First-principles data

formula & space group & system & method & remark & result \\
\hline
2H-MoS2 & P6_3/mmc & Y replacing Mo & r²SCAN+rVV10 with HSE06 band edges & further charges may be stable & E_ZPL (electron capture, initial charge 0) 1.32 eV; reorganisation energy λ for electron capture by a centre of charge 0 0.02 eV; PL peak position for radiative electron capture by the 0 charge state 1.30 eV; emission FWHM at 300 K for electron capture in charge state 0 0.07 eV \\
VOF3 & P21/c & interstitial F & r²SCAN+rVV10 with HSE06 band edges & - & zero-phonon line (ZPL) for hole capture at q = -1 3.11 eV; classical activation energy for non-radiative capture of a hole by the defect with charge -1 0.32 eV \\
SrGaAlS4 & P4/nbm & Al vacancy & r²SCAN with HSE06 band edges & further charges may be stable & E_ZPL (electron capture, initial charge +1) 2.02 eV; reorganisation energy λ for electron capture by a centre of charge +1 1.57 eV; mean phonon energy Eph for capture of an electron by the +1 charge state 29 meV; classical activation energy for non-radiative electron capture by a centre of charge +1 0.03 eV \\
2H-WS2 & P6_3/mmc & interstitial W & r²SCAN+rVV10 with HSE06 band edges & - & E_ZPL (electron capture, initial charge +2) 0.93 eV; reorganisation energy λ for electron capture by a centre of charge +2 0.07 eV; PL peak position for radiative electron capture by the +2 charge state 0.85 eV; emission FWHM at 300 K for electron capture in charge state +2 0.14 eV \\
CaCuN & P4_2/mmc & Co replacing Cu & r²SCAN with HSE06 band edges & further charges may be stable & E_ZPL (electron capture, initial charge +1) 0.83 eV; reorganisation energy λ for electron capture by a centre of charge +1 0.17 eV; PL peak position for radiative electron capture by the +1 charge state 0.67 eV; emission FWHM at 300 K for electron capture in charge state +1 0.22 eV \\
SrSnF6 & Fm-3m & Al replacing Sn & r²SCAN with HSE06 band edges & further charges may be stable & E_ZPL (electron capture, initial charge 0) 4.01 eV; reorganisation energy λ for electron capture by a centre of charge 0 2.64 eV; mean phonon energy Eph for capture of an electron by the 0 charge state 57 meV; S (Huang–Rhys, lower bound) for e⁻ capture at q = 0 46.2; classical activation energy for non-radiative electron capture by a centre of charge 0 0.18 eV; PL peak position for radiative electron capture by the 0 charge state 1.38 eV \\
SrS3 & P-42_1m & Cl replacing S, site 4e at 0.18 0.68 0.47 & r²SCAN with HSE06 band edges & - & E_ZPL (electron capture, initial charge 0) 1.27 eV; reorganisation energy λ for electron capture by a centre of charge 0 0.56 eV; mean phonon energy Eph for capture of an electron by the 0 charge state 30 meV; S (Huang–Rhys, lower bound) for e⁻ capture at q = 0 18.5; classical activation energy for non-radiative electron capture by a centre of charge 0 0.23 eV; PL peak position for radiative electron capture by the 0 charge state 0.71 eV \\
C2H4K2N2O5 & P2_1/c & H vacancy, site 4e at 0.41 0.15 1.01 & r²SCAN+rVV10 with HSE06 band edges & - & zero-phonon line (ZPL) for hole capture at q = -1 2.35 eV; Franck–Condon shift for hole capture at charge -1 0.93 eV; mean energy of the phonons coupled to hole capture by a centre of charge -1 136 meV; classical activation energy for non-radiative capture of a hole by the defect with charge -1 0.55 eV; PL peak position for radiative hole capture by the -1 charge state 1.42 eV; emission FWHM at 300 K for hole capture in charge state -1 0.84 eV \\
C22H14 & P21 & N on C's site, site 2a at 0.4 0.46 0.58 & r²SCAN+rVV10 with HSE06 band edges & - & E_ZPL (electron capture, initial charge +1) 1.77 eV; reorganisation energy λ for electron capture by a centre of charge +1 0.13 eV; mean phonon energy Eph for capture of an electron by the +1 charge state 162 meV; S (Huang–Rhys, lower bound) for e⁻ capture at q = +1 0.8; classical activation energy for non-radiative electron capture by a centre of charge +1 5.04 eV; PL peak position for radiative electron capture by the +1 charge state 1.64 eV \\
Cd3BeS4 & P-43m & N replacing S & r²SCAN with HSE06 band edges & further charges may be stable & E_ZPL (electron capture, initial charge 0) 1.99 eV; reorganisation energy λ for electron capture by a centre of charge 0 0.30 eV; mean phonon energy Eph for capture of an electron by the 0 charge state 45 meV; S (Huang–Rhys, lower bound) for e⁻ capture at q = 0 6.6; classical activation energy for non-radiative electron capture by a centre of charge 0 2.44 eV; PL peak position for radiative electron capture by the 0 charge state 1.70 eV \\
Suzuki-type Na6CdCl8 & - & interstitial Cl & r²SCAN with HSE06 band edges & - & E_ZPL (electron capture, initial charge 0) 3.11 eV; reorganisation energy λ for electron capture by a centre of charge 0 1.38 eV; PL peak position for radiative electron capture by the 0 charge state 1.72 eV; emission FWHM at 300 K for electron capture in charge state 0 0.65 eV \\
24R-SiC & R3m & Si vacancy, site 3a at 0 0 0.71 & r²SCAN with HSE06 band edges & - & zero-phonon line (ZPL) for hole capture at q = +1 1.40 eV; Franck–Condon shift for hole capture at charge +1 0.28 eV; mean energy of the phonons coupled to hole capture by a centre of charge +1 84 meV; lower bound on the electron–phonon coupling strength (Huang–Rhys S) for hole capture at defect charge +1 3.3; classical activation energy for non-radiative capture of a hole by the defect with charge +1 1.13 eV; PL peak position for radiative hole capture by the +1 charge state 1.12 eV \\
WO2Cl2 & Pmc2_1 & interstitial Cl & r²SCAN+rVV10 with HSE06 band edges & further charges may be stable & zero-phonon line (ZPL) for hole capture at q = -1 2.89 eV; Franck–Condon shift for hole capture at charge -1 0.38 eV; mean energy of the phonons coupled to hole capture by a centre of charge -1 32 meV; classical activation energy for non-radiative capture of a hole by the defect with charge -1 4.15 eV; PL peak position for radiative hole capture by the -1 charge state 2.51 eV; emission FWHM at 300 K for hole capture in charge state -1 0.35 eV \\
Y2Mo3O12 & P-421m & Zr on Y's site & r²SCAN with HSE06 band edges & further charges may be stable & zero-phonon line (ZPL) for hole capture at q = 0 3.78 eV; Franck–Condon shift for hole capture at charge 0 1.03 eV; mean energy of the phonons coupled to hole capture by a centre of charge 0 86 meV; lower bound on the electron–phonon coupling strength (Huang–Rhys S) for hole capture at defect charge 0 11.9; classical activation energy for non-radiative capture of a hole by the defect with charge 0 1.85 eV; PL peak position for radiative hole capture by the 0 charge state 2.75 eV \\
Zn2SeS & R3m & interstitial S & r²SCAN with HSE06 band edges & - & E_ZPL (electron capture, initial charge +1) 2.32 eV; reorganisation energy λ for electron capture by a centre of charge +1 0.36 eV; mean phonon energy Eph for capture of an electron by the +1 charge state 32 meV; S (Huang–Rhys, lower bound) for e⁻ capture at q = +1 11.2; PL peak position for radiative electron capture by the +1 charge state 1.96 eV \\
scheelite-type KTcO4 & - & F replacing O & r²SCAN with HSE06 band edges & - & zero-phonon line (ZPL) for hole capture at q = 0 3.01 eV; Franck–Condon shift for hole capture at charge 0 0.85 eV; mean energy of the phonons coupled to hole capture by a centre of charge 0 68 meV; lower bound on the electron–phonon coupling strength (Huang–Rhys S) for hole capture at defect charge 0 12.5; classical activation energy for non-radiative capture of a hole by the defect with charge 0 1.37 eV; PL peak position for radiative hole capture by the 0 charge state 2.16 eV \\